Computed values

* B3Si (space group C2/m), Zn substituting for B (site 4 of 4), 1 in 48: PBEsol+D3(BJ) (remark: doubtful: it includes the strain energy of another functional's geometry) substitutional energy 3.57 eV
* BaLaRu2Ge2 (space group P4mm), Pt substituting for Ru, 1 in 8: r²SCAN substitutional energy -0.73 eV